Calculated properties

Ba3Rh2CrO9 (P63/mmc) by r2SCAN (remark: another spin order may be lower) => magnetic moment per formula unit 3.07 μB
Cs2PuO3 (Cmc21) by r2SCAN+U => magnetic moment per formula unit 0.00 μB
AuCu3-type LaPb3 by r2SCAN => magnetic moment per formula unit 0.00 μB
CrNi8 (I4/mmm) by r2SCAN+rVV10 => magnetic moment per formula unit 7.16 μB